{"formula": "YbCu3Mn4O12", "sg": "Im-3", "xc": "r2SCAN+U", "volume of the conventional unit cell [Å³]": 381.2, "number of formula units Z": 2, "volume per atom [Å³]": 9.530}